La4Pt2I (R-3m, rhombohedral) by r2SCAN+rVV10 => interlayer sliding barrier 16.00 meV/Å², interlayer sliding barrier (at the harder gap if there are two) 16.00 meV/Å²
Pd4AuSn (C2/m, monoclinic) by r²SCAN => mean Pd Bader volume 15.8 Å3, mean Au Bader volume 17.9 Å3, mean Sn Bader volume 15.3 Å3
Na3U2VSe6 (C2/m, monoclinic) by r²SCAN => local magnetic moment on U 2.39 μB, local magnetic moment on V 2.51 μB
ScMg4Pd5 (P4/mmm, tetragonal) by r²SCAN => L* (CIELAB colour) 82, a* value 1, b* 10, chroma C* 10